DFT results

| Compound | Space group | Theory | Result |
|---|---|---|---|
| lanthanum oxytelluride | I4/mmm | DFT (PBEsol) | unit-cell volume 216.0 Å³; number of atoms in the cell 10 |
| YAgSe₂ | P2₁2₁2₁ | r2SCAN meta-GGA | unit-cell volume (16 atoms) 398.9 Å³; volume per atom 24.93 Å³ |
| NiCu₂ | P6̄2m | r2SCAN+rVV10 | unit-cell volume (Z = 3) 99.19 Å³ |
| SrBi₂HfSO₅ | P1 | MACE-MPA-0 (machine-learned potential) | unit-cell volume (10 atoms) 183.3 Å³ |
| ScGa₂AlN₄ | Amm2 | r2SCAN meta-GGA | unit-cell volume 191.2 Å³; number of formula units Z 2 |
| TiMo | Cmme | PET-OMat-S (machine-learned potential) | unit-cell volume 130.5 Å³; number of formula units Z 4 |
| Hf₁₂ZrN₇ | R3̄ | DFT (PBEsol) | unit-cell volume (hexagonal axes, Z = 3) 890.4 Å³ |
| CuFeO₃ | R3̄ | r2SCANh | unit-cell volume (hexagonal axes, Z = 6) 288.3 Å³ |
| Cr₂Ni₃Ir₃ | Fmmm | PET-OMat-S (machine-learned potential) | unit-cell volume 405.6 Å³; number of formula units Z 4 |
| rutile TiO2 | P42/mnm | rigid-ion Morse (force field) | unit-cell volume (Z = 2) 62.80 Å³ |
| MgZrRh | Pnma | SevenNet-0 (machine-learned potential) | unit-cell volume (12 atoms) 223.7 Å³ |
| LiBiSb₂ | P4/mmm | r2SCAN+rVV10 | unit-cell volume 105.4 Å³; number of atoms in the cell 4 |
| Ca₂NdTaO₆ | P2₁ | HSE06 hybrid DFT | unit-cell volume 268.8 Å³; number of formula units Z 2 |
| HfMoO₄(TeO₃) | P1 | r2SCAN+D4 | unit-cell volume 336.4 Å³; number of atoms in the cell 20 |
| Pd5Sn | Cmme | r2SCAN meta-GGA | unit-cell volume (Z = 4) 374.9 Å³ |
| CrTi₆C₄Al | P6̄m2 | MACE-MPA-0 (machine-learned potential) | unit-cell volume 150.2 Å³; number of atoms in the cell 12 |
| SrAg2MnBr8 | P2/m | r2SCAN+U+rVV10 | unit-cell volume (Z = 1) 346.2 Å³; volume per atom 28.85 Å³ |
| MgCdSi₂S₆ | R3 | r2SCAN meta-GGA | unit-cell volume (hexagonal axes) 553.3 Å³; number of formula units Z 3; volume per atom 18.44 Å³ |
| Rh₂Ge₃Te₃ | R3̄ | r2SCAN meta-GGA | unit-cell volume (hexagonal axes) 2181 Å³; number of atoms in the cell 96 |
| Hf₄ZnN₂ | Cmcm | r2SCAN meta-GGA | unit-cell volume (Z = 4) 416.4 Å³; volume per atom 14.87 Å³ |
| AcSb₃S₆ | P2₁/m | r2SCAN+rVV10 | unit-cell volume 528.8 Å³; number of atoms in the cell 20 |
| Mg₃STe₂ | P3m1 | PET-OMAD-S (machine-learned potential) | unit-cell volume 352.5 Å³; number of formula units Z 2; volume per atom 29.38 Å³ |
| CeSi | Pnma | r2SCAN meta-GGA | unit-cell volume 195.5 Å³; number of atoms in the cell 8 |
| Bi₂TeO₆ | Cmce | r2SCAN+D4 | unit-cell volume 478.1 Å³; number of atoms in the cell 36 |
| VGeS4 | I41md | HSE12s | unit-cell volume 443.8 Å³; number of atoms in the cell 24 |
| B2 TaMo | - | AM05 | unit-cell volume (2 atoms) 32.69 Å³ |
| TiTa2Si6 | C222 | r2SCAN meta-GGA | unit-cell volume 257.0 Å³; number of atoms in the cell 18 |
| Pd₂ScTe₃ | P3̄m1 | HSE06 hybrid DFT | unit-cell volume 291.6 Å³; number of formula units Z 2 |
| C₅H₄BF₃N₂O₃ | Pca2₁ | r2SCAN+rVV10 | unit-cell volume (Z = 4) 770.4 Å³ |
| potassium isocyanate | R3m | r2SCAN meta-GGA | unit-cell volume (hexagonal axes, Z = 3) 237.7 Å³ |
| ZrTiSi₂ | Pmn2₁ | DFT (PBEsol) | unit-cell volume 127.3 Å³; number of formula units Z 2 |
| ScAgTe2 | P-3m1 | DFT (PBEsol) | unit-cell volume (4 atoms) 100.2 Å³; volume per atom 25.06 Å³ |